DFT results

Within DFT-r2SCAN, YCa2O3 [C2/m, monoclinic] is found to have a net moment m per formula unit of 0.00 μ_B.
Ca4NiO6 [R-3c] was studied in DFT-r2SCAN, where its net moment m per formula unit equals 0.00 μ_B.